DFT (r2SCAN) gives Al4Sr2Ba [No. 71] a wavelength (dip in reflectance) of 430 nm and a reflectance (dip in reflectance) of 39 %. DFT (r2SCAN) gives NbSrO3 [No. 74] a wavelength (dip in reflectance) of 500 nm and a reflectance (dip in reflectance) of 0.0 %. DFT (r2SCAN) predicts that Cd2PtBa [No. 63] has a wavelength (dip in reflectance) of 400 nm and a reflectance (dip in reflectance) of 45 %. DFT (r2SCAN) gives Zn2AuZr [No. 63] a wavelength (dip in reflectance) of 670 nm and a reflectance (dip in reflectance) of 53 %.